Simulation summary

| crystal | space group | system | functional | remark | result |
|---|---|---|---|---|---|
| LaSe3Y2 | #71 | - | r²SCAN+rVV10 | metallic, and in good metals electrons carry most of the heat | bulk-to-shear modulus ratio 2.33; speed of sound (longitudinal) 4.63 km s⁻¹; shear wave velocity 2.42 km s⁻¹; average sound velocity 2.70 km s⁻¹; Θ_D 275 K; minimum lattice thermal conductivity κ_min 0.61 W/mK |
| CrGd2O7Sb | #74 | - | r²SCAN+U | - | formation enthalpy -2.91 eV per atom |
| F6LiMoV | #163 | - | r²SCAN+U | - | energy above hull (E_hull) 3 meV per atom; D_calc 4.24 g/cc |
| Mo2V7 | #12 | - | DFT (r2SCAN) | - | atomic volume 13.8 A^3/atom |
| F12In2Li3Na3 | #230 | - | DFT (r2SCAN) | - | main component V_zz of the EFG tensor at F 6.68 ×10²¹ V/m²; electric field gradient asymmetry η at the fluorine nucleus 0.13 |
| K3Sb2Sc | #72 | - | r²SCAN+rVV10 | - | main component V_zz of the EFG tensor at Sc -1.91 ×10²¹ V/m²; electric field gradient asymmetry η at the scandium nucleus 0.19; magnitude of C_Q(Sc) 10.2 MHz; max. NQR freq. (Sc) 2.17 MHz; main component V_zz of the EFG tensor at Sb 5.99 ×10²¹ V/m²; electric field gradient asymmetry η at the antimony nucleus 0.23 |
| HfRaS3 | #221 | - | r²SCAN + spin-orbit coupling | - | depth of the split-off band below the valence-band maximum 0.046 eV; magnitude of the valence-band spin splitting 0.00 meV; linear spin-splitting coefficient for holes 0.00 eV Å; conduction-band spin-orbit splitting Δ_SO 0.23 eV; conduction-band spin splitting 0.00 meV |
| Si-Y-La-O glass (cation ratio Si:Y:La = 81:13:6) | - | - | r²SCAN+rVV10 | a learned potential made the glass | high-frequency dielectric constant 2.49; static relative permittivity 5.98 |
| BeCd2O3 | #44 | - | PET-OMat-S (machine-learned potential) | - | atomic volume 12.9 A^3/atom |
| orthorhombic SiS2(100) with an ε-GaSe(0001) overlayer | - | - | r²SCAN+rVV10 with HSE06 band edges | - | VBM of GaSe relative to SiS2 1.57 eV; CBM of GaSe relative to SiS2 -0.52 eV |
| TlAgSe | Pnma | (100) surface, ending in half a plane of Tl over AgSe, AgSe and 2 Tl | DFT (r2SCAN) | - | surface formation energy 0.24 J/m² |
| AuScSi | #189 | - | hybrid DFT (HSE06) | - | calculated energy gap including spin-orbit interaction 0.00 eV |